According to vdW-DF2, MgGePAs in I212121, #24 has a ΔEf of -0.38 eV per atom.